Simulation summary

According to r2SCAN meta-GGA, monoclinic Zn3Au4Sc2 (space group C2/m) has a bulk resistivity times mean free path along the axis where the product is largest of 17.3 ×10⁻¹⁶ Ω m².
At the r2SCAN+rVV10 level, monoclinic InAg3Cl7 (space group Cm) shows a bulk resistivity times mean free path along the axis where the product is largest of 419 ×10⁻¹⁶ Ω m².
According to r2SCAN+U, europium orthochromite (CrEuO3) has a bulk resistivity times mean free path along the axis where the product is largest of 186 ×10⁻¹⁶ Ω m² and a transport spin polarization of 90 %.
According to r2SCAN+U, monoclinic PdNi3Ag3O8 (space group C2/m) has a bulk resistivity times mean free path along the axis where the product is largest of 97.5 ×10⁻¹⁶ Ω m² and a transport spin polarization of -45 %.